DFT (r2SCAN) predicts that CaAu2 (Imma) has a unit cell volume of 268.7 Å³ and a number of atoms in the cell of 12.
EAM (force field) gives TiMo6 (C2/m) a unit cell volume (14 atoms) of 222.4 Å³.
r²SCAN+rVV10 predicts that C12H18CdN2O6 (C2/c) has a unit cell volume of 1318 Å³, a number of formula units Z of 4 and a volume per atom of 8.450 Å³.
PBE0 gives YTlPbI6 (P312) a unit cell volume of 428.5 Å³ and a number of atoms in the cell of 9.
DFT (r2SCAN) predicts that Pd4In2S (P4/mmm, no. 123) has a cell volume V of 121.5 Å³ and a number of atoms in the cell of 7.
PET-OMat-S (machine-learned potential) predicts that TiTaPt2Cu4 (Pmm2, no. 25) has a unit-cell volume of 112.5 Å³ and a number of atoms in the cell of 8.
GAM gives Mo2SnC (R3m, no. 160) a unit cell volume (hexagonal axes) of 173.9 Å³ and a number of atoms in the cell of 12.
DFT (r2SCAN) predicts that MgCdZn4S6 (P3m1) has a unit cell volume of 252.1 Å³, a number of formula units Z of 1 and a volume per atom of 21.01 Å³.
DFT (r2SCAN) gives NaCdP (P4/nmm) a cell volume (Z = 2) of 132.2 Å³.
r²SCAN+rVV10 gives MgSb2 (Immm) a unit cell volume (12 atoms) of 310.3 Å³.
DFT (r2SCAN) predicts that BaCu2SiTe4 (P3_121, no. 152) has a volume of the unit cell (Z = 3) of 723.8 Å³.
DFT (PBEsol) predicts that Ca2AgAu3Ge2S4Se4 (P2, no. 3) (remark: doubtful: it relaxed to a cell whose proportions differ from the given one's by over 8%) has a unit cell volume of 382.6 Å³, a number of atoms in the cell of 16 and a volume per atom of 23.91 Å³.